Formula	Space group	Case	Functional	Remark	Result
Sr6Te5Se	C2/m	-	PBEsol	-	orientationally averaged effective hole mass (harmonic average) 0.341 m_0; G_H 22.81 GPa; polycrystalline Young's modulus (Hill) 56.74 GPa; frequency of the highest optical mode at Γ in the computed cell 151.8 1/cm; VRH Poisson's ratio 0.244; polycrystalline longitudinal sound velocity 3.700 km s⁻¹
VTaZn3O8	Cmc21, #36	-	r2SCAN+D3(BJ)-ATM	-	orientationally averaged effective hole mass (harmonic average) 1.831 m_0; ΔH_mix relative to Zn3V2O8 (Cmce) and Zn3Ta2O8 (Cmce) -0.713 meV atom⁻¹
ScNbO4 (scandium niobate)	Pnc2, #30	-	MVS	doubtful	orientationally averaged effective hole mass (harmonic average) 3.050 m_0
Cs2Li2SeTe	P4mm	-	mBJ	-	orientationally averaged effective hole mass (harmonic average) 1.125 m_0
Al2SSe2	I41md, #109	-	PBEsol	-	orientationally averaged effective hole mass (harmonic average) 0.483 m_0; G_H 12.62 GPa; polycrystalline Young's modulus (Hill) 32.85 GPa; C11 74.12 GPa; C12 13.01 GPa
GaBiAg2S4	I-42m, #121	-	r2SCAN	-	orientationally averaged effective hole mass (harmonic average) 0.629 m_0
La2AgP2O	C2/m	-	r2SCAN	-	orientationally averaged effective hole mass (harmonic average) 0.489 m_0
magnesium aluminate spinel	Fd-3m, #227	-1.5% biaxial strain in the (110) plane	HSE06	doubtful: two programs disagree under PBEsol	orientationally averaged effective hole mass (harmonic average) 1.791 m_0
TaAuBr6	R-3, #148	-	HSE06	doubtful	orientationally averaged effective hole mass (harmonic average) 0.704 m_0
GaHg2CuTe2S2	P1, #1	-	HSE06	-	orientationally averaged effective hole mass (harmonic average) 0.178 m_0; ΔH_mix relative to CuHg2GaTe4 (I-4) and CuHg2GaS4 (I-4) 25.23 meV atom⁻¹
Sc2LiNaS4	P3m1, #156	1 + 1 superlattice	PBEsol	-	orientationally averaged effective hole mass (harmonic average) 0.469 m_0; median ħω of optical transitions 4.893 eV
PbCO3 (lead carbonate)	Pmmn, #59	on the lattice of BaCO3	TASK	doubtful	orientationally averaged effective hole mass (harmonic average) 2.916 m_0